Q: What does r2SCAN+rVV10 with HSE06 band edges give for calcium-site lithium (LiCa) in rock-salt CaSe (space group Fm-3m) (defect formation energy minimized over growth conditions) (remark: further charges may be stable)?
A: The defect formation energy at mid-gap is 0.00 eV.

Task: estimate the HSE06 result for K2Na3InO4 (space group Pnnm).
Answer: calculated VBM–CBM gap 3.51 eV

Q: What does r²SCAN give for TiTaFeRu (space group P4mm)?
A: The mean interband ε″ (800–2500 nm) is 27.

Q: What does r²SCAN give for W2Mn3Co (space group R-3m)?
A: The average W Bader charge is 0.20 e, the average Mn Bader charge is 0.07 e and the average Co Bader charge is -0.59 e.

Task: estimate the PBEsol result for Mg5Ir6Al (space group Immm).
Answer: heat of formation -0.33 eV atom⁻¹

Q: What does r2SCAN+rVV10 shifted to the HSE06 gap give for POF (space group P21)?
A: The direct optical absorption onset E_onset at 1 μm⁻¹ is 5.22 eV, the calculated E_onset − E_g is 0.02 eV, the direct optical absorption onset E_onset at 10 μm⁻¹ is 5.25 eV, the α_direct at λ = 589 nm is 0.00 per μm and the ideal PCE at 0.5 μm absorber thickness (direct transitions only) is 0.0 %.

Task: estimate the r²SCAN result for Ti4C3O (space group Cmmm).
Answer: C44 187 GPa, C55 186 GPa and C66 185 GPa

Task: estimate the r²SCAN result for CePu2N4 (space group Fd-3m).
Answer: CBM effective mass 1.60 m_e